{"formula": "Ba2PtCu3Sb4", "sg": "P-4m2", "xc": "r²SCAN", "bare Drude plasma energy [eV]": 4.21, "minimum Drude plasma frequency over polarization directions [eV]": 2.44, "lowest plasmon frequency [eV]": 12.35, "solar absorptance of an opaque sample [%]": 45, "daylight transmittance of a 10 nm film [%]": 37, "width of the hyperbolic region [eV]": 0.00}